We ran r²SCAN+rVV10 on BaGeP (Pmma) and found that its unscreened free-electron (Drude) plasma energy is 3.67 eV, its lowest bare plasma energy over all polarisations is 2.49 eV, its lowest plasmon excitation energy is 11.57 eV, its solar absorptance α_s (opaque) is 60 %, its T_lum (film thickness 10 nm) is 48 % and its spectral width of the indefinite-permittivity range is 0.00 eV.

When Ba₂MgPd₄Sb₃ (P4̄m2) is calculated with r2SCAN, the unscreened free-electron (Drude) plasma energy is 3.69 eV, the lowest bare plasma energy over all polarisations is 2.30 eV, the lowest plasmon excitation energy is 11.87 eV, the LSPR quality factor −ε′/ε″ (λ = 633 nm) is 0.40, the solar absorptance α_s (opaque) is 47 % and the T_lum (film thickness 10 nm) is 49 %.

When Pt₄GaGe (P4/mmm) is calculated with r2SCAN, the unscreened free-electron (Drude) plasma energy is 5.97 eV, the lowest plasmon excitation energy is 21.12 eV, the LSPR quality factor −ε′/ε″ (λ = 633 nm) is 0.28, the solar absorptance α_s (opaque) is 37 %, the T_lum (film thickness 10 nm) is 22 % and the spectral width of the indefinite-permittivity range is 0.00 eV.

When Y3Mg3PdCuAg (P-6) is calculated with r2SCAN, the unscreened free-electron (Drude) plasma energy is 3.75 eV, the lowest bare plasma energy over all polarisations is 2.95 eV, the lowest plasmon excitation energy is 11.54 eV, the LSPR quality factor −ε′/ε″ (λ = 633 nm) is 0.60, the solar absorptance α_s (opaque) is 34 % and the T_lum (film thickness 10 nm) is 31 %.

When Sc4AsSe3 (Cmmm) is calculated with r2SCAN, the unscreened free-electron (Drude) plasma energy is 4.24 eV, the lowest bare plasma energy over all polarisations is 3.93 eV, the lowest plasmon excitation energy is 18.45 eV, the solar absorptance α_s (opaque) is 50 %, the T_lum (film thickness 10 nm) is 75 % and the spectral width of the indefinite-permittivity range is 0.00 eV.

We ran r2SCAN on Ni7AlSb2P2 (I4/mmm) and found that its unscreened free-electron (Drude) plasma energy is 4.39 eV, its lowest bare plasma energy over all polarisations is 2.25 eV, its lowest plasmon excitation energy is 18.56 eV, its LSPR quality factor −ε′/ε″ (λ = 633 nm) is 0.56, its solar absorptance α_s (opaque) is 34 % and its T_lum (film thickness 10 nm) is 23 %.

We ran r2SCAN on Sc₄Cu₂AgGa (R3̄m) and found that its unscreened free-electron (Drude) plasma energy is 4.54 eV, its lowest bare plasma energy over all polarisations is 4.33 eV, its lowest plasmon excitation energy is 12.92 eV, its solar absorptance α_s (opaque) is 47 %, its T_lum (film thickness 10 nm) is 40 % and its spectral width of the indefinite-permittivity range is 0.00 eV.

We ran r²SCAN+rVV10 on Ca₃Bi₂Sb (P6₃/mcm) and found that its unscreened free-electron (Drude) plasma energy is 4.78 eV, its lowest bare plasma energy over all polarisations is 1.56 eV, its lowest plasmon excitation energy is 5.69 eV, its solar absorptance α_s (opaque) is 56 % and its spectral width of the indefinite-permittivity range is 1.49 eV.

When CaPd₃Ge (P4mm) is calculated with r2SCAN, the unscreened free-electron (Drude) plasma energy is 4.44 eV, the lowest bare plasma energy over all polarisations is 4.17 eV, the LSPR quality factor −ε′/ε″ (λ = 633 nm) is 0.27, the solar absorptance α_s (opaque) is 38 %, the T_lum (film thickness 10 nm) is 25 % and the spectral width of the indefinite-permittivity range is 0.00 eV.

We ran r2SCAN on La₃RhIn₃Pb₂ (P6̄2m) and found that its unscreened free-electron (Drude) plasma energy is 2.51 eV, its lowest bare plasma energy over all polarisations is 2.22 eV, its lowest plasmon excitation energy is 11.71 eV, its solar absorptance α_s (opaque) is 47 %, its T_lum (film thickness 10 nm) is 23 % and its spectral width of the indefinite-permittivity range is 0.00 eV.

When ScIr5 (Cmmm) is calculated with r2SCAN, the unscreened free-electron (Drude) plasma energy is 5.06 eV, the lowest bare plasma energy over all polarisations is 3.98 eV, the lowest plasmon excitation energy is 13.47 eV, the LSPR quality factor −ε′/ε″ (λ = 633 nm) is 0.10, the solar absorptance α_s (opaque) is 32 % and the T_lum (film thickness 10 nm) is 11 %.

When Mg2In5Bi5 (C2/m) is calculated with r²SCAN+rVV10, the unscreened free-electron (Drude) plasma energy is 3.49 eV, the lowest bare plasma energy over all polarisations is 2.57 eV, the lowest plasmon excitation energy is 12.22 eV, the LSPR quality factor −ε′/ε″ (λ = 633 nm) is 0.41, the solar absorptance α_s (opaque) is 31 % and the T_lum (film thickness 10 nm) is 14 %.